Simulation summary

We ran r²SCAN with hybrid band edges on the amorphous Al0.8Ge0.2O1.6/GaN insulator-semiconductor interface (remark: a learned potential made the glass; this method failed a lab check: barrier for electrons) and found that its conduction band discontinuity (Al0.8Ge0.2O1.6 relative to GaN) is 2.362 eV.
When trigonal Ag2F(10-10) deposited on tetragonal BaTiO3(100) is calculated with r²SCAN+rVV10 with HSE06 band edges (remark: this method failed a lab check: a barrier's change between two metals on one substrate), the n-type barrier height is 0.59 eV and the p-type barrier height is 2.69 eV.
When 6H-SiC(000-1) with a PtBi2 overlayer is calculated with r²SCAN with HSE06 band edges (remark: this method failed its lab check), the n-type barrier height is 1.38 eV and the p-type barrier height is 1.53 eV.
When fcc Ni(100) deposited on tetragonal BiOF(001) is calculated with r²SCAN+rVV10 with HSE06 band edges (remark: this method failed a lab check: a barrier's change between two metals on one substrate), the n-type barrier height is 0.898 eV and the p-type barrier height is 3.30 eV.
We ran r²SCAN+rVV10 with HSE06 band edges on a CuZn(110) contact to 1L-TiS3 (remark: this method failed a lab check: a barrier's change between two contacts, against spectra) and found that its n-type barrier height is 0.196 eV and its p-type barrier height is 0.919 eV.
We ran r²SCAN with HSE06 band edges on diamond(110) with a VIr3 overlayer (remark: this method failed its lab check) and found that its n-type barrier height is 4.30 eV and its p-type barrier height is 0.99 eV.
When cubic ScPt(111) deposited on rhombohedral Al2O3(0001) is calculated with r²SCAN+rVV10 with HSE06 band edges (remark: this method failed a lab check: a barrier's change between two metals on one substrate), the n-type barrier height is 3.49 eV and the p-type barrier height is 4.70 eV.
When Sr on ZnO(0001) is calculated with r²SCAN with HSE06 band edges (remark: this method failed its lab check), the n-type barrier height is -1.13 eV and the p-type barrier height is 3.63 eV.